First-principles data

CsTlAg2Br6 (R3) / r2SCAN+rVV10 / unit-cell volume (hexagonal axes): 938.4 Å³ / number of formula units Z: 3
TiPt2Cu (I4/mmm) / r2SCAN+rVV10 / unit-cell volume (8 atoms): 112.6 Å³
YScSn2 (Pm) / DFT (PBEsol) / unit-cell volume (4 atoms): 99.67 Å³ / volume per atom: 24.92 Å³
CrAs2 (C2/m) / r2SCAN+SOC / unit-cell volume (Z = 4): 181.2 Å³ / volume per atom: 15.10 Å³
Co3Cd4 (C2/m) / PET-OMat-S (machine-learned potential) / unit-cell volume (Z = 2): 239.7 Å³
Sr2Au5Ga2 (P4/mmm) / DFT (r2SCAN) / unit-cell volume (Z = 1): 195.8 Å³
KNa3F4 (Pm-3m) / PET-MAD-S 1.6 (machine-learned potential) / unit-cell volume: 115.0 Å³ / number of formula units Z: 1
wurtzite AlN (P6_3mc) / PBEsol+D3(BJ) / unit-cell volume (4 atoms): 41.42 Å³ / volume per atom: 10.36 Å³
LaRhBN (P4/nmm) / DFT (PBEsol) / unit-cell volume: 109.7 Å³ / number of atoms in the cell: 8
V2CuSi (P4/mmm) / revTPSS / unit-cell volume (Z = 1): 49.09 Å³
TiPt2Se4Te2 (C2/m) / DFT (PBEsol) / unit-cell volume: 427.3 Å³ / number of atoms in the cell: 18 / volume per atom: 23.74 Å³
TiNi2Al3 (P-3m1) / HSE03 / unit-cell volume: 80.53 Å³ / number of formula units Z: 1